DFT results

Task: estimate the r2SCAN+rVV10 result for Co₂B(101) on a CaS(100) substrate.
Answer: shortest interatomic distance across the interface 2.27 Å and interfacial dipole 1.25 eV

Task: estimate the r2SCAN+rVV10 result for Pm-3m ScPt(110) on P42/mnm SnO2(110), fit 3.
Answer: shortest interatomic distance across the interface 2.20 Å and interfacial dipole -1.93 eV